Crystal  Space group  measured  Theory  Theoretical energy band gap [eV]
pyrargyrite (Ag₃SbS₃)  R3c, No. 161  band gap = 1.8 eV (pyrargyrite)  GW (G₀W₀@r²SCAN)  1.85
HgZr₄(PO₄)₆  R3̄, No. 148  -  r2SCAN meta-GGA  3.01
Ba₂Zn₂SbAsF₂  P4mm, No. 99  -  HSE06 hybrid DFT  0.52
Rb3AgF4  Immm  -  PBEsol0  4.64